We ran SevenNet-0 (machine-learned potential) on BaCa4O5 (C2/m) and found that its Hill-averaged shear modulus G$_{H}$ is 52.17 GPa, its aggregate Young's modulus Y (VRH) is 129.8 GPa, its ω$_{max}$(Γ) of the simulation cell is 442.8 cm^-1, its ν$_{VRH}$ is 0.244, its polycrystalline P-wave velocity is 6.224 km s⁻¹ and its shear sound speed (polycrystalline) is 3.620 km s⁻¹.
We ran r2SCAN meta-GGA on the RuPSe (100) surface (P2$_{1}$/c, no. 14) (terminated by Se over Ru) and found that its perpendicular relaxation of the outermost selenium atoms away from the slab's central plane is 0.04 Å.
We ran r2SCAN meta-GGA on chalcopyrite CuAlTe$_{2}$ and found that its powder SHG coefficient is 29.4 pm/V, its max. d$_{SHG}$ (all polarizations parallel) is 40.1 pm/V and its Miller coefficient is 0.067 pm/V.
We ran r²SCAN+U+rVV10 on KBaMnBr$_{5}$ (C2/c, no. 15) and found that its J$_{s}$ is 0.19 T.
We ran r²SCAN+rVV10 on Sn2SeS3 (Cm) and found that its shear modulus G is 21.7 GPa, its elastic modulus (E) is 53.8 GPa, its Poisson's ratio ν is 0.24, its ρ is 4.77 g/cm^3, its incompressibility K is 24.5 GPa and its elastic anisotropy index Aᵁ is 5.0.
We ran HSE06 hybrid DFT on In3Ga4P3Sb4 (R3m) (at 4 GPa) (remark: doubtful: the run may have ended in a false, metastable or unconverged electronic or spin state) and found that its calculated VBM–CBM gap is 0.00 eV.
When LiUAsO (P4/nmm, no. 129) is calculated with r2SCAN meta-GGA, the cohesive energy per atom is 5.13 eV per atom, the ρ is 8.39 g/cm^3 and the spin-orbit-corrected formation energy per atom is -1.969 eV per atom.
We ran r2SCAN meta-GGA on tetragonal AgInSe$_{2}$ and found that its per-axis u$_{rms}$ of Se at T = 0 K is 4.8 pm, its per-axis u$_{rms}$ of Se at room temperature is 14.4 pm, its per-axis u$_{rms}$ of Ag at T = 0 K is 5.8 pm, its per-axis u$_{rms}$ of Ag at room temperature is 20.9 pm, its per-axis u$_{rms}$ of In at T = 0 K is 4.4 pm and its per-axis u$_{rms}$ of In at room temperature is 13.4 pm.
When TiMo$_{5}$RuAg (Pmm2, no. 25) is calculated with GGA-PBEsol, the Debye temperature from elastic constants is 384.8 K.
When La$_{2}$Ni$_{2}$Ga$_{3}$Sn (Cmmm, no. 65) is calculated with r2SCAN meta-GGA, the tin 5p occupation number per atom is 2.8 and the E$_{F}$-referenced center of mass of the occupied Sn 5p partial DOS is -3.23 eV.
We ran r²SCAN+rVV10 on ZrTeS$_{2}$ (P2$_{1}$/m, no. 11) (T = 600 K) and found that its median group velocity of heat-carrying phonons along the direction of lowest thermal conductivity is 1.6 km s⁻¹ and its median phonon lifetime (heat-carrying modes, minimum-κ direction) is 39 ps.
When ordered Mg$_{0.5}$Zn$_{0.25}$Cd$_{0.25}$O (P-1, no. 2) is calculated with r2SCAN meta-GGA, the ρ is 5.778 g/cm^3, the average nearest-neighbour interatomic distance is 2.116 Å, the lattice constant a is 5.341 Å, the cell parameter along the b axis is 6.130 Å and the lattice parameter c is 6.213 Å.
When CaSeO$_{4}$ (Pmn2$_{1}$, no. 31) is calculated with r2SCAN meta-GGA, the m$_{e}$* is 0.60 m0.
When K$_{2}$CuCl$_{2}$F$_{2}$ (Cmce, no. 64) is calculated with r2SCAN meta-GGA, the d$_{NN}$(Cu–F) is 1.90 Å, the d$_{NN}$(Cu–Cl) is 2.32 Å and the d$_{NN}$(K–F) is 2.84 Å.
When TiN(001) in contact with MgO(001) is calculated with r²SCAN+rVV10 (remark: this method failed a lab check: a work of adhesion's change between two substrates), the interfacial work of separation is 0.550 J/m^2, the adhesion energy W$_{ad}$ (capped at twice the metal's surface energy) is 0.547 J/m^2 and the equilibrium contact angle is 134 °.
We ran r2SCAN meta-GGA on Fe2Pd8Te (C2/m) and found that its elastic tensor component C$_{46}$ is 0.5 GPa.